{"formula": "trigonal Ti4TaCrC4", "sg": "P3m1", "xc": "hybrid DFT (HSE06)", "remark": "doubtful", "maximum local spin moment [μB]": 2.555}
{"formula": "rutile MgF2(100) surface", "case": "top layer F, then Mg", "xc": "DFT (r2SCAN)", "filled surface-state level above Ev [eV]": 0.47, "mean in-plane tensile surface stress [N/m]": 0.7}
{"formula": "cubic Na10Be4Si4O17", "sg": "P-43m", "xc": "r²SCAN shifted to the HSE06 gap", "long-wavelength index of refraction": 1.56, "electronic dielectric constant": 2.42, "n at 589 nm": 1.57, "Vd": 69, "energy at which direct absorption first reaches 1 per micrometre [eV]": 6.95, "calculated energy difference ΔE (absorption onset minus band gap) [eV]": 1.06}
{"formula": "monoclinic Ca3Ni4Zn2", "sg": "C2/m", "xc": "DFT (r2SCAN)", "imaginary part of the dielectric constant due to interband transitions at 0.5 eV": 58, "imaginary part of the dielectric constant due to interband transitions at 0.75 eV": 29, "imaginary part of the dielectric constant due to interband transitions at 1 eV": 24, "imaginary part of the dielectric constant due to interband transitions at 1.25 eV": 22, "imaginary part of the dielectric constant due to interband transitions at 1.5 eV": 19, "imaginary part of the dielectric constant due to interband transitions at 2 eV": 14}
{"formula": "La2Si2O7", "sg": "P21/c", "xc": "DFT (r2SCAN)", "mean atoms-in-molecules (AIM) basin volume for La [Å^3]": 19.4, "mean atoms-in-molecules (AIM) basin volume for Si [Å^3]": 2.8, "mean atoms-in-molecules (AIM) basin volume for O [Å^3]": 16.5}
{"formula": "orthorhombic Y3Cu4Si4", "sg": "Immm", "xc": "DFT (r2SCAN)", "remark": "metallic, and in good metals electrons carry most of the heat", "κel at room temperature from the Wiedemann–Franz relation [W/(m·K)]": 37, "bulk-to-shear modulus ratio": 1.39, "P-wave velocity VP [km/s]": 6.25, "transverse acoustic velocity [km/s]": 3.79, "mean sound velocity vm [km/s]": 4.19, "Debye temp. [K]": 487, "κL,min [W/(m·K)]": 1.2}
{"formula": "Mn6Sn2CN", "sg": "P4/mmm", "xc": "DFT (r2SCAN)", "E_form [eV atom⁻¹]": -0.23}
{"formula": "hexagonal Mo2Pt3Ni", "sg": "P-6m2", "xc": "PET-OMat-S (machine-learned potential)", "E_form [eV atom⁻¹]": -0.13}
{"formula": "Rh2PtIn", "sg": "P4/mmm", "case": "neutral Rh-on-In antisite, 32-atom cell, from the pure elements", "xc": "r²SCAN+SOC", "E_form [eV]": 1.03}
{"formula": "rhombohedral K3SbSe4", "sg": "R3c", "case": "calculated at 300 K", "xc": "r²SCAN+rVV10", "phonon thermal conductivity in the a direction inside one 100 nm grain [W/(m·K)]": 0.34, "κL along b in a single 100 nm grain [W/(m·K)]": 0.34, "phonon thermal conductivity in the c direction inside one 100 nm grain [W/(m·K)]": 0.32}
{"formula": "triclinic Cu2PdO4", "sg": "P-1", "xc": "DFT (r2SCAN)", "elastic constant C11 [GPa]": 253, "elastic constant C12 [GPa]": 143, "elastic constant C13 [GPa]": 112, "elastic constant C22 [GPa]": 251, "elastic constant C23 [GPa]": 120, "elastic constant C33 [GPa]": 227}
{"formula": "CsRb4SnP3", "sg": "P21/c", "xc": "r²SCAN+rVV10", "density [g/cm^3]": 3.74, "energy above the convex hull of competing phases [meV/atom]": 13, "cohesive energy [eV atom⁻¹]": 2.51}
{"formula": "rhombohedral Sc3MgNi8", "sg": "R3m", "xc": "DFT (r2SCAN)", "average partial charge on scandium by Bader partitioning [e]": 1.51, "average partial charge on magnesium by Bader partitioning [e]": 1.55, "average partial charge on nickel by Bader partitioning [e]": -0.76}
{"formula": "triclinic C40H24S2", "sg": "P-1", "case": "at p = 3 GPa", "xc": "r²SCAN+D3(BJ)", "remark": "doubtful: the cell isn't fully relaxed", "hole effective mass mh* harmonically averaged over directions [m0]": 0.596}
{"formula": "orthorhombic Zr3FeIr2ZnAl2", "sg": "Amm2", "xc": "DFT (r2SCAN)", "density of states at the Fermi energy including spin-orbit interaction [per eV per atom]": 0.67, "atomization energy per atom with SOC [eV atom⁻¹]": 5.43}
{"formula": "orthorhombic SrNi3B", "sg": "Imma", "xc": "DFT (r2SCAN)", "shear modulus G [GPa]": 50, "E [GPa]": 131}
{"formula": "hexagonal Ba7Cl2F12", "sg": "P-6", "xc": "DFT (r2SCAN)", "bulk-to-shear modulus ratio": 2.35, "P-wave velocity VP [km/s]": 4.22, "transverse acoustic velocity [km/s]": 2.20, "mean sound velocity vm [km/s]": 2.46, "Debye temp. [K]": 272, "κL,min [W/(m·K)]": 0.66}
{"formula": "rhombohedral CuGeBiSe", "sg": "R3m", "xc": "hybrid DFT (HSE06)", "remark": "doubtful: it includes the strain energy of another functional's geometry", "E_form [eV atom⁻¹]": -0.11}
{"formula": "orthorhombic TiSi3O8", "sg": "Cmmm", "xc": "PET-OMAD-S (machine-learned potential)", "average volume per atom [A^3/atom]": 8.5}
{"formula": "LaScO3", "sg": "P-6m2", "case": "neutral Sc-on-La antisite, 45-atom cell, from the pure elements", "xc": "DFT-PBEsol", "E_form [eV]": -0.28}
{"formula": "FePt(101) [P4/mmm] deposited on LaAlO3(0001) [R-3c], lattice match 2", "xc": "r²SCAN+rVV10", "remark": "this method failed a lab check: work of separation", "W_sep [J/m^2]": 1.37}
{"formula": "Mg3ZrRh4", "sg": "P4/mmm", "xc": "DFT (r2SCAN)", "remark": "metallic, and in good metals electrons carry most of the heat", "κel at room temperature from the Wiedemann–Franz relation [W/(m·K)]": 120, "bulk-to-shear modulus ratio": 2.00, "P-wave velocity VP [km/s]": 5.53, "transverse acoustic velocity [km/s]": 3.03, "mean sound velocity vm [km/s]": 3.38, "Debye temp. [K]": 404, "κL,min [W/(m·K)]": 1.0}
{"formula": "monoclinic Y2Cu7Ga3", "sg": "P2/m", "xc": "DFT (r2SCAN)", "free-carrier plasma frequency [eV]": 5.14, "Fermi-surface rms average of vF [×10⁵ m/s]": 6.29, "electrical resistivity times electron MFP [×10⁻¹⁶ Ω m²]": 12.5, "minimum plasma energy ħω_p [eV]": 4.60, "highest plasma frequency ωp in any direction [eV]": 5.64, "product of resistivity and electron mean free path along the most favourable axis [×10⁻¹⁶ Ω m²]": 10.2}
{"formula": "Zr4Co7Ga", "sg": "Amm2", "xc": "DFT (r2SCAN)", "remark": "the magnetic order is undecided", "largest local moment [μB]": 1.67, "magnetization [T]": 0.00, "abs((N_↑ − N_↓)/(N_↑ + N_↓)) at EF [%]": 0.00, "energy by which FM order is favored over the best competing order [meV per magnetic atom]": -2}
{"formula": "monoclinic Sr2CaNpO6", "sg": "P21/c", "xc": "DFT (r2SCAN)", "magnetization [T]": 0.077}
{"formula": "Zr2TaSe6", "sg": "C2/m", "xc": "r²SCAN+rVV10", "principal EFG component Vzz at the Zr site [×10²¹ V/m²]": -3.54, "ηQ(Zr)": 0.35, "magnitude of the Zr quadrupole coupling constant [MHz]": 15.1, "maximum zirconium nuclear quadrupole resonance (NQR) frequency [MHz]": 4.42, "principal EFG component Vzz at the Ta site [×10²¹ V/m²]": -14.5, "ηQ(Ta)": 0.61}
{"formula": "Fe3Te2", "sg": "Ibam", "xc": "r²SCAN+rVV10", "3d-projected local density of states at the Fermi level per eV per iron atom": 0.41, "5s-projected local density of states at the Fermi level per eV per tellurium atom": 0.006, "5p-projected local density of states at the Fermi level per eV per tellurium atom": 0.45}
{"formula": "hexagonal La3MgAlS7", "sg": "P63", "case": "vacant S site, growth environment most conducive to this defect, lattice site 6c (0.1, 0.58, 0.27)", "xc": "r²SCAN with HSE06 band edges", "defect formation energy at the valence band maximum (q = +2) [eV]": -2.87, "defect formation energy at the valence band maximum (q = +1) [eV]": -0.46, "defect formation energy at the valence band maximum (q = 0) [eV]": 1.57, "defect formation energy at the valence band maximum (q = -1) [eV]": 4.87}
{"formula": "rhombohedral SrMgS2O8", "sg": "R-3", "case": "(0001)-plane biaxial strain: +3%", "xc": "MACE-MPA-0 (machine-learned potential)", "lowest ω_opt(Γ) (< 0 if imaginary) [cm⁻¹]": -36.05}
{"formula": "orthorhombic Ti2PtSi2", "sg": "Immm", "xc": "DFT (r2SCAN)", "calculated Eg^SOC [eV]": 0.00}
{"formula": "Ba8CuGa2", "sg": "C2/m", "xc": "r²SCAN+D4", "remark": "doubtful: it includes the strain energy of another functional's geometry", "E_form [eV atom⁻¹]": -0.12}
{"formula": "W5Si3(101) [I4/mcm] deposited on PrHg(111) [Pm-3m]", "xc": "r²SCAN+rVV10", "W_sep [J/m^2]": 2.99, "minimum distance across the interface d_min [angstrom]": 2.77, "Φ(film) − Φ(substrate) [eV]": 2.00}